When Fe4Sb4SeS3 [P1, no. 1] is calculated with PBEsol, the cell volume V is 196.3 Å³ and the number of formula units Z is 1. We ran r2SCAN+rVV10 on CaSiS3 [C2/c, no. 15] and found that its volume of the unit cell is 904.0 Å³ and its number of formula units Z is 8. When Mo2CGe [P-6m2, no. 187] is calculated with PBE, the unit cell volume (4 atoms) is 52.19 Å³. We ran r2SCAN on NaBa2Sc2Os6Si6 [I4/mmm, no. 139] and found that its conventional cell volume is 724.5 Å³ and its number of formula units Z is 2. We ran PBEsol on CaSrCrSnO6 [F-43m, no. 216] and found that its unit cell volume (40 atoms) is 477.5 Å³. We ran HSE06 on AgZn2GaSe4 [I-42m, no. 121] and found that its unit cell volume is 385.9 Å³ and its number of atoms in the cell is 16. When CaGdLi2Pb2 [C2/m, no. 12] is calculated with PBEsol, the unit cell volume (Z = 2) is 295.2 Å³. We ran r2SCAN on Nb3W3Al2 [Pmm2] and found that its unit-cell volume is 130.2 Å³ and its number of atoms in the cell is 8. We ran LAK on La2YAlO6 [Fm-3m, no. 225] and found that its cell volume (40 atoms) is 531.6 Å³. We ran PBEsol on CuAuO2 [R-3m, no. 166] and found that its volume of the unit cell (hexagonal axes, 12 atoms) is 171.5 Å³. We ran PBEsol on Ba2ZrNbO6 [Fm-3m, no. 225] and found that its unit cell volume is 565.6 Å³, its number of atoms in the cell is 40 and its volume per atom is 14.14 Å³. We ran r2SCAN on MgCuSi [P4/nmm, no. 129] and found that its conventional cell volume (6 atoms) is 94.02 Å³.